First-principles data

At the r2SCAN meta-GGA level, Tl<sub>4</sub>BaV<sub>2</sub>O<sub>8</sub> in I422 shows a volume of the conventional unit cell (Z = 2) of 596.1 Å³.